Calculated properties

formula & symmetry & theory & isochoric specific heat at 298 K [J/(g K)] \\
\hline
BiNiB3O7 & Aem2 & r²SCAN+U & 0.419 \\
AlInSrTe$_{4}$ & P4/nbm & r²SCAN+rVV10 & 0.226 \\
ordered Mg$_{0.5}$Hg$_{0.5}$Te & Pmn2$_{1}$ & r²SCAN+rVV10 & 0.200 \\
alpha-cobalt(II) iodide & - & r²SCAN+U+rVV10 & 0.234 \\